DFT results

| Formula | Space group | Method | Result |
|---|---|---|---|
| rhombohedral Ag3CuScMg | R3m | r2SCAN | density of states within about 0.4 eV of the Fermi level 0.495 states/eV per atom; highest zone-centre vibration of the computed cell 266.2 cm⁻¹; energy of mixing from MgScCu4 and MgScAg4 in the F-43m structure 28.75 meV/atom |
| trigonal Ru3LaSr2O9 | P-3m1 | vdW-DF-C09 | density of states within about 0.4 eV of the Fermi level 0.619 states/eV per atom; spin polarisation near the Fermi level -16.45 %; largest spin moment on one atom 0.947 μB |